| crystal | space group | functional | result |
|---|---|---|---|
| Pd5CuSb | P4/mmm | DFT (r2SCAN) | shortest Pd–Sb bond length 2.64 angstrom; shortest Pd–Cu bond length 2.73 angstrom; d_NN(Pd–Pd) 2.73 angstrom |
| SnAu8Cu2 | C2/m | DFT (r2SCAN) | shortest Cu–Au bond length 2.68 angstrom; shortest Au–Sn bond length 2.81 angstrom |
| C13H13AgN6O4 | P-1 | r2SCAN+rVV10 | shortest N–H bond length 1.02 angstrom; shortest C–H bond length 1.08 angstrom; shortest O–N bond length 1.24 angstrom; shortest C–N bond length 1.30 angstrom; d_NN(C–C) 1.38 angstrom; shortest Ag–N bond length 2.22 angstrom |
| thallium(I) orthoborate (Tl3BO3) | P63/m | DFT (r2SCAN) | shortest B–O bond length 1.38 angstrom; shortest Tl–O bond length 2.46 angstrom |
| CuSr2AsN | P21/m | DFT (r2SCAN) | shortest Cu–N bond length 1.86 angstrom; shortest Cu–As bond length 2.39 angstrom; shortest Sr–N bond length 2.53 angstrom |
| Ni2Ti2Sc | P4/mbm | DFT (r2SCAN) | shortest Ti–Ni bond length 2.55 angstrom; shortest Sc–Ni bond length 2.81 angstrom |
| GaPdMgY | F-43m | DFT (r2SCAN) | shortest Mg–Pd bond length 2.94 angstrom; shortest Y–Ga bond length 2.94 angstrom; shortest Y–Pd bond length 2.94 angstrom |
| Ga2Ni2Sr | P4/nmm | DFT (r2SCAN) | shortest Ni–Ga bond length 2.41 angstrom; shortest Sr–Ni bond length 3.18 angstrom |
| NiAs-type SnIr | - | DFT (r2SCAN) | shortest Ir–Sn bond length 2.70 angstrom |
| K2Au2USe4 | C2/m | r2SCAN+rVV10 | shortest Au–Se bond length 2.58 angstrom; shortest U–Se bond length 2.85 angstrom; shortest K–Se bond length 3.28 angstrom |
| BiAg2Ca8 | C2/m | DFT (r2SCAN) | shortest Ca–Ag bond length 3.07 angstrom; shortest Ca–Bi bond length 3.37 angstrom |
| PaPdTlSe3 | Cmcm | r2SCAN+rVV10 | shortest Pd–Se bond length 2.54 angstrom; shortest Pa–Se bond length 2.79 angstrom; shortest Tl–Se bond length 3.37 angstrom |
| CrMn3Na3S8 | R-3m | DFT (r2SCAN) | shortest Mn–S bond length 2.41 angstrom; shortest Cr–S bond length 2.42 angstrom; shortest Na–S bond length 2.81 angstrom |
| ZnPtIrSc | F-43m | DFT (r2SCAN) | shortest Ir–Zn bond length 2.71 angstrom; shortest Sc–Ir bond length 2.71 angstrom; shortest Sc–Pt bond length 2.71 angstrom |
| BaHgF4 | C2/c | DFT (r2SCAN) | shortest Hg–F bond length 2.11 angstrom; shortest Ba–F bond length 2.64 angstrom |
| Pm2PrRb3Te6 | C2/m | r2SCAN+rVV10 | shortest Pm–Te bond length 3.17 angstrom; shortest Pr–Te bond length 3.21 angstrom; shortest Rb–Te bond length 3.61 angstrom |